First-principles data

We ran HSE06 on TlCd₂BO₃BrCl in R3, rhombohedral (remark: without LO-TO splitting) and found that its highest zone-center phonon is 1262 cm⁻¹.